Simulation summary

| Crystal | Space group | Functional | Shear modulus G [GPa] | Young's modulus [GPa] |
|---|---|---|---|---|
| CoRuS$_{4}$ | P2$_{1}$/c | r²SCAN | 99 | 241 |